Computed values

Crystal & Symmetry & Theory & Result \\
\hline
VSnSe4 & P2/m & PBE+rVV10L & net magnetic moment 0.00 μB per formula unit \\
wurtzite-kesterite Ag$_2$ZnSnS$_4$ & - & DFT-HSE06 & total spin moment 0.00 μB/formula unit \\